Calculated properties

Task: estimate the r2SCAN+U+rVV10 result for Fe2InI6Cl2 (P1, no. 1).
Answer: unit cell volume 427.8 Å³, number of formula units Z 1 and volume per atom 38.89 Å³